formula; space group; theory; result
LaScSb; I4/mmm; PET-OMat-S (machine-learned potential); unit cell volume (Z = 4) 346.4 Å³
ordered W0.6Mo0.4; C2/m; PET-MAD-S 1.6 (machine-learned potential); unit cell volume (10 atoms) 158.8 Å³
ZnRh2In; Fm-3m; LDA; "unit cell volume 230.1 Å³; number of atoms in the cell 16; volume per atom 14.38 Å³"
GdTaO4; P2/c; PBEsol; "unit cell volume 149.1 Å³; number of formula units Z 2"
BaSi(PO4)2; C2/m; r2SCAN; "unit cell volume 300.0 Å³; number of atoms in the cell 24"
Ta2HfW5; Pmm2; PBEsol; "unit cell volume (8 atoms) 135.1 Å³; volume per atom 16.89 Å³"
Fe2Cr3O8; C2/m; HSE06; "unit cell volume 285.7 Å³; number of formula units Z 2"
HBO2; P1; r2SCANh; "unit cell volume (16 atoms) 110.6 Å³; volume per atom 6.910 Å³"
M-type LuTaO4; C2/c; r2SCAN; unit cell volume (Z = 4) 284.0 Å³
Mg3HgZn4Se8; P3m1; r2SCAN; "unit cell volume 397.7 Å³; number of formula units Z 1"
monoclinic Co3Se4; -; r2SCAN+rVV10; "unit cell volume 232.0 Å³; number of formula units Z 2"
Ca2ZnO2ClBr; I4mm; r2SCAN; "unit cell volume 247.9 Å³; number of atoms in the cell 14"